Simulation summary

Task: estimate the r²SCAN result for Zn4V2O9 [P-3c1].
Answer: bulk over shear modulus 3.32, longitudinal sound speed 6.60 km/s, transverse sound speed 3.06 km/s, mean sound speed 3.44 km/s, Debye temperature 475 K and minimum lattice thermal conductivity 1.5 W/(m K)

Q: What does r²SCAN give for IrCuMo4WTa [#25] (+3% biaxial strain parallel to (010))?
A: The mean in-plane stress, positive in tension is 14.14 GPa.

Task: estimate the AM05+U result for sodium barium nickel oxide (NaBa2Ni3O6) [#69].
Answer: largest spin moment on one atom 0.947 μB

Q: What does r2SCAN+rVV10 give for C8H12FNO4S [P-1]?
A: The field gradient Vzz (N) is -8.34 ×10²¹ V/m², the field gradient's asymmetry (N) is 0.05, the quadrupole coupling size (N) is 4.12 MHz, the highest NQR line (N) is 3.15 MHz, the field gradient Vzz (S) is 12.3 ×10²¹ V/m² and the field gradient's asymmetry (S) is 0.22.

Task: estimate the r2SCAN+rVV10 result for silver plutonium chloride (Ag2PuCl6) [#14].
Answer: energy above hull 10 meV/atom, cohesive energy 3.48 eV/atom, density 4.84 g/cm³ and formation energy with spin-orbit coupling -1.493 eV/atom

Q: What does HSE give for ordered Hf0.5Ti0.5Cr2 [#216] (superlattice period 1 + 1)?
A: The calculated band gap is 0.00 eV.

Task: estimate the r2SCAN+U+rVV10 result for Cs2NaMoBr6 [Fm-3m].
Answer: highest NQR line (Br) 91.1 MHz

Task: estimate the r²SCAN result for the Y-Co-Al compound YCo2Al10 [#63].
Answer: formation energy -0.37 eV per atom